First-principles data

With DFT-r2SCAN, we obtain for CaCuAs₂O₇ [P2₁/c] a vibrational entropy (50 K) of 14 J/(mol K), a vibrational entropy (100 K) of 56 J/(mol K), a vibrational entropy (200 K) of 144 J/(mol K), a vibrational entropy (298 K) of 218 J/(mol K), a vibrational entropy (600 K) of 377 J/(mol K) and a vibrational entropy (1000 K) of 508 J/(mol K).
Calculations on Ag₅BS₄ [Pmmn] with DFT-r2SCAN yield a vibrational entropy (50 K) of 68 J/(mol K), a vibrational entropy (100 K) of 154 J/(mol K), a vibrational entropy (200 K) of 277 J/(mol K), a vibrational entropy (298 K) of 363 J/(mol K), a vibrational entropy (600 K) of 526 J/(mol K) and a vibrational entropy (1000 K) of 651 J/(mol K).
With DFT-r2SCAN, we obtain for SrZnOTe [P6₃mc] a vibrational entropy (50 K) of 18.4 J/(mol K), a vibrational entropy (100 K) of 52.0 J/(mol K), a vibrational entropy (200 K) of 103.2 J/(mol K), a vibrational entropy (298 K) of 138.4 J/(mol K), a vibrational entropy (600 K) of 204.8 J/(mol K) and a vibrational entropy (1000 K) of 255.2 J/(mol K).
With r2SCAN+rVV10, we obtain for Ba₃Se₂S [C2/c] a vibrational entropy (50 K) of 40.8 J/(mol K), a vibrational entropy (100 K) of 109.8 J/(mol K), a vibrational entropy (200 K) of 201.6 J/(mol K), a vibrational entropy (298 K) of 259.2 J/(mol K), a vibrational entropy (600 K) of 362.4 J/(mol K) and a vibrational entropy (1000 K) of 438.6 J/(mol K).
Calculations on Cu₃InO₆ [Cmmm] with DFT-r2SCAN yield a vibrational entropy (50 K) of 9 J/(mol K), a vibrational entropy (100 K) of 38 J/(mol K), a vibrational entropy (200 K) of 112 J/(mol K), a vibrational entropy (298 K) of 180 J/(mol K), a vibrational entropy (600 K) of 329 J/(mol K) and a vibrational entropy (1000 K) of 450 J/(mol K).
Calculations on La₂Pd₂O₅ [P4₂/m] with DFT-r2SCAN yield a vibrational entropy (50 K) of 14.4 J/(mol K), a vibrational entropy (100 K) of 54.0 J/(mol K), a vibrational entropy (200 K) of 135.0 J/(mol K), a vibrational entropy (298 K) of 202.5 J/(mol K), a vibrational entropy (600 K) of 342.9 J/(mol K) and a vibrational entropy (1000 K) of 453.6 J/(mol K).
With DFT-r2SCAN, we obtain for SrCaAg₂P₂ [P-3m1] a vibrational entropy (50 K) of 28.8 J/(mol K), a vibrational entropy (100 K) of 83.4 J/(mol K), a vibrational entropy (200 K) of 166.8 J/(mol K), a vibrational entropy (298 K) of 222.0 J/(mol K), a vibrational entropy (600 K) of 323.4 J/(mol K) and a vibrational entropy (1000 K) of 399.0 J/(mol K).
Calculations on Mo2SeS3 [P-6m2] with r2SCAN+rVV10 yield a vibrational entropy (50 K) of 7.8 J/(mol K), a vibrational entropy (100 K) of 31.2 J/(mol K), a vibrational entropy (200 K) of 88.8 J/(mol K), a vibrational entropy (298 K) of 136.2 J/(mol K), a vibrational entropy (600 K) of 232.2 J/(mol K) and a vibrational entropy (1000 K) of 306.6 J/(mol K).
Calculations on beta-sodium bisulfate (NaHSO4) with DFT-r2SCAN yield a vibrational entropy (50 K) of 12.6 J/(mol K), a vibrational entropy (100 K) of 39.9 J/(mol K), a vibrational entropy (200 K) of 87.5 J/(mol K), a vibrational entropy (298 K) of 125.3 J/(mol K), a vibrational entropy (600 K) of 212.1 J/(mol K) and a vibrational entropy (1000 K) of 288.4 J/(mol K). Measurements on NaHSO4 (P-1) find a standard entropy of 113 J/(mol K) (298 K).
Calculations on Fe₃TeO₈ [P2] with r2SCAN+U yield a vibrational entropy (50 K) of 6 J/(mol K), a vibrational entropy (100 K) of 35 J/(mol K), a vibrational entropy (200 K) of 118 J/(mol K), a vibrational entropy (298 K) of 197 J/(mol K), a vibrational entropy (600 K) of 374 J/(mol K) and a vibrational entropy (1000 K) of 520 J/(mol K).
Calculations on Sr₂PbF₆ [Immm] with DFT-r2SCAN yield a vibrational entropy (50 K) of 24.3 J/(mol K), a vibrational entropy (100 K) of 82.8 J/(mol K), a vibrational entropy (200 K) of 192.6 J/(mol K), a vibrational entropy (298 K) of 271.8 J/(mol K), a vibrational entropy (600 K) of 421.2 J/(mol K) and a vibrational entropy (1000 K) of 534.6 J/(mol K).
Calculations on KSb4F13 [I-4] with DFT-r2SCAN yield a vibrational entropy (50 K) of 79 J/(mol K), a vibrational entropy (100 K) of 205 J/(mol K), a vibrational entropy (200 K) of 409 J/(mol K), a vibrational entropy (298 K) of 556 J/(mol K), a vibrational entropy (600 K) of 846 J/(mol K) and a vibrational entropy (1000 K) of 1071 J/(mol K).
With DFT-r2SCAN, we obtain for calcium nitride bromide (Ca2NBr) [R-3m] a vibrational entropy (50 K) of 8.4 J/(mol K), a vibrational entropy (100 K) of 32.8 J/(mol K), a vibrational entropy (200 K) of 79.2 J/(mol K), a vibrational entropy (298 K) of 112.8 J/(mol K), a vibrational entropy (600 K) of 178.8 J/(mol K) and a vibrational entropy (1000 K) of 228.8 J/(mol K).
Calculations on Sr₂CdWO₆ [P2₁/c] with DFT-r2SCAN yield a vibrational entropy (50 K) of 22 J/(mol K), a vibrational entropy (100 K) of 73 J/(mol K), a vibrational entropy (200 K) of 169 J/(mol K), a vibrational entropy (298 K) of 243 J/(mol K), a vibrational entropy (600 K) of 398 J/(mol K) and a vibrational entropy (1000 K) of 521 J/(mol K).
With DFT-r2SCAN, we obtain for Nb5Ge3 [I4/mcm] a vibrational entropy (50 K) of 12.8 J/(mol K), a vibrational entropy (100 K) of 63.2 J/(mol K), a vibrational entropy (200 K) of 162.4 J/(mol K), a vibrational entropy (298 K) of 232.8 J/(mol K), a vibrational entropy (600 K) of 366.4 J/(mol K) and a vibrational entropy (1000 K) of 467.2 J/(mol K).
With r2SCAN+rVV10, we obtain for K₂CaZrSe₄ [P2/m] a vibrational entropy (50 K) of 33.6 J/(mol K), a vibrational entropy (100 K) of 108.8 J/(mol K), a vibrational entropy (200 K) of 224.0 J/(mol K), a vibrational entropy (298 K) of 299.2 J/(mol K), a vibrational entropy (600 K) of 435.2 J/(mol K) and a vibrational entropy (1000 K) of 536.8 J/(mol K).